DFT results

With derived from AFQMC on cohesion (with the RPA's size correction), we obtain for BaBe₂N₂ in I4/mcm, no. 140 a correlation part of the cohesive energy of 1.74 eV atom⁻¹.